| Formula | Symmetry | Theory | Remark | Result |
|---|---|---|---|---|
| Hf2SnZrSe8 | P3m1 | rVV10 | - | conventional cell volume (12 atoms) 314.7 Å³ |
| Mn5GeTe3 | P4/nmm | r2SCAN+rVV10 | - | conventional cell volume 446.4 Å³; number of formula units Z 2 |
| Co1 Ni3 W8 | Pm3̄m | SevenNet-l3i5 (machine-learned potential) | - | conventional cell volume (12 atoms) 192.0 Å³; volume per atom 16.00 Å³ |
| CH4 | I-43m | PET-OMat-S+D3(BJ) (machine-learned potential) | - | conventional cell volume (10 atoms) 93.71 Å³ |
| Cs1 H5 K1 N1 | Cm | PET-MAD-S 1.6 (machine-learned potential) | - | conventional cell volume (16 atoms) 287.0 Å³ |
| ZnTe | F-43m | DFT (PBEsol) | - | conventional cell volume 223.4 Å³; number of atoms in the cell 8; volume per atom 27.92 Å³ |
| Ag2 Ca3 Ga1 | Cmmm | PET-MAD-S 1.6 (machine-learned potential) | - | conventional cell volume (Z = 2) 295.8 Å³; volume per atom 24.65 Å³ |
| Gd3 In1 O1 | P4̄m2 | hybrid DFT (HSE06) | - | conventional cell volume (5 atoms) 113.6 Å³ |
| Bi1 Ca1 In4 Sb1 | Cm | PET-MAD-S 1.6 (machine-learned potential) | doubtful: it relaxed to a cell whose proportions differ from the given one's by over 8% | conventional cell volume 394.9 Å³; number of formula units Z 2; volume per atom 28.21 Å³ |
| β-Au₂CuAl | - | DFT (r2SCAN) | - | conventional cell volume 241.8 Å³; number of formula units Z 4; volume per atom 15.11 Å³ |
| AuCd-type NbPt | - | r2SCAN+D3(BJ) | - | conventional cell volume 63.95 Å³; number of atoms in the cell 4 |
| ordered BSe₀.₅S₀.₅ | R3̄m | DFT (r2SCAN) | - | conventional cell volume (hexagonal axes, 24 atoms) 379.0 Å³ |
| Mn1 Mo1 N2 | P6₃/mmc | DFT (r2SCAN) | - | conventional cell volume 79.84 Å³; number of atoms in the cell 8 |
| C1 Ga2 V3 | P4₁32 | DFT (r2SCAN) | - | conventional cell volume 288.0 Å³; number of atoms in the cell 24 |
| Ag1 As1 Cs2 | Cmcm | r2SCAN+rVV10 | - | conventional cell volume (Z = 4) 568.8 Å³; volume per atom 35.55 Å³ |
| Fe1 Sc6 Zn5 | Immm | DFT (PBEsol) | - | conventional cell volume (24 atoms) 416.0 Å³ |